Within DFT-LDA, Mo2SiP (space group P-6m2, #187) is found to have a volume of the conventional unit cell (Z = 1) of 56.54 Å³.
Within r²SCAN+rVV10, B4NP3 (space group P3m1, #156) is found to have a cell volume V of 82.02 Å³ and a number of formula units Z of 1.
Rb4PbO3 (space group Pbca) was studied in r²SCAN+rVV10, where its conventional cell volume (64 atoms) equals 1548 Å³.
Bi3Mg4K2Cs2Sb (space group I4mm, #107) was studied in DFT (PBEsol), where its unit cell volume (Z = 2) equals 846.6 Å³.